Simulation summary

1. hexagonal KO$_{2}$Y [#194]: optPBE-vdW unit cell volume 130.9 Å³, number of atoms in the cell 8
2. rhombohedral Ga$_{4}$Zn$_{3}$ [#148]: DFT (r2SCAN) cell volume (hexagonal axes) 678.3 Å³, number of formula units Z 6, volume per atom 16.15 Å³
3. MoNiPt2 [Pmmn]: DFT (r2SCAN) unit cell volume (8 atoms) 112.5 Å³
4. tetragonal Mn$_{4}$Pd$_{4}$Pt$_{5}$ [#87]: DFT (PBEsol) cell volume V 374.7 Å³, number of formula units Z 2
5. cubic Hf$_{3}$InN$_{4}$ [#221]: hybrid DFT (HSE06) conventional cell volume (8 atoms) 95.36 Å³
6. rhombohedral CdPbTe$_{2}$ [#166]: PET-OMAD-S (machine-learned potential) unit cell volume (hexagonal axes) 359.4 Å³, number of atoms in the cell 12
7. Y2Ni3MnGe4 [P-4m2]: MACE-MPA-0 (machine-learned potential) cell volume V 166.0 Å³, number of atoms in the cell 10
8. rhombohedral AlO$_{6}$Sc$_{2}$Y [#146]: MACE-MPA-0 (machine-learned potential) cell volume (hexagonal axes, Z = 3) 354.4 Å³
9. monoclinic Al$_{5}$Ni$_{2}$Ru$_{3}$ [#10]: DFT (r2SCAN) conventional cell volume 127.0 Å³, number of atoms in the cell 10, volume per atom 12.70 Å³
10. BaSc2Sn3 [P-1]: DFT (r2SCAN) volume of the unit cell 2122 Å³, number of atoms in the cell 72
11. tetragonal InPdSb [#129]: DFT (r2SCAN) unit cell volume 136.5 Å³, number of formula units Z 2
12. tetragonal AgSe$_{3}$ [#139]: DFT (r2SCAN) unit cell volume 172.4 Å³, number of formula units Z 2
13. orthorhombic F$_{3}$Fr$_{2}$HNi [#42]: DFT (r2SCAN) unit cell volume 692.5 Å³, number of formula units Z 4
14. orthorhombic CsF$_{2}$ITl [#44]: DFT (PBE) cell volume 670.6 Å³, number of atoms in the cell 20
15. tetragonal NaO$_{2}$Pr [#141]: DFT (PBEsol) unit cell volume 237.5 Å³, number of formula units Z 4, volume per atom 14.84 Å³
16. InAl7N5AsP2 [Pm]: SOGGA11 cell volume (16 atoms) 230.4 Å³, volume per atom 14.40 Å³
17. SrSnN2 [Pbca]: DFT (r2SCAN) unit-cell volume 1096 Å³, number of formula units Z 16
18. orthorhombic Mg$_{3}$Sc [#44]: DFT (PBEsol) unit cell volume 183.1 Å³, number of formula units Z 2, volume per atom 22.89 Å³
19. SrAuAg [C2/m]: DFT (LDA) cell volume V 279.2 Å³, number of atoms in the cell 12
20. tetragonal CoNi$_{12}$Pt$_{3}$ [#123]: DFT (PBEsol) unit cell volume 181.6 Å³, number of atoms in the cell 16
21. orthorhombic O$_{5}$SnW [#31]: DFT (r2SCAN) volume of the conventional unit cell (14 atoms) 196.8 Å³, volume per atom 14.06 Å³
22. tetragonal MgGaCH [#123]: DFT (PBEsol) cell volume V 42.08 Å³, number of formula units Z 1
23. hexagonal C$_{2}$GaSnV$_{4}$ [#187]: DFT (PBEsol) volume of the conventional unit cell (8 atoms) 98.52 Å³
24. trigonal HfN$_{3}$TaTi [#164]: DFT (PBEsol) conventional cell volume 124.9 Å³, number of atoms in the cell 12
25. hexagonal In$_{2}$MgP$_{2}$ [#194]: MACE-MPA-0 (machine-learned potential) cell volume 233.3 Å³, number of formula units Z 2
26. rhombohedral In$_{6}$O$_{12}$Te [#148]: hybrid DFT (HSE06) volume of the unit cell (hexagonal axes) 698.8 Å³, number of formula units Z 3
27. cubic CrSi$_{2}$ (chromium disilicide) [#225]: MACE-MPA-0 (machine-learned potential) conventional cell volume 164.3 Å³, number of atoms in the cell 12
28. cubic AlCu$_{2}$Ir [#216]: DFT (LDA) unit cell volume 197.8 Å³, number of atoms in the cell 16
29. rhombohedral Be$_{3}$Te$_{4}$Zn [#160]: DFT (r2SCAN) unit cell volume (hexagonal axes) 578.6 Å³, number of atoms in the cell 24
30. hexagonal Au$_{2}$CsRb [#189]: DFT (PBE) unit cell volume 550.9 Å³, number of formula units Z 3
31. tetragonal Ag$_{3}$Cs$_{4}$CuPo$_{4}$ [#121]: DFT (r2SCAN) conventional cell volume (Z = 2) 903.3 Å³
32. tetragonal Cl$_{4}$F$_{2}$K$_{2}$Se [#139]: DFT (PBEsol) conventional cell volume (18 atoms) 424.0 Å³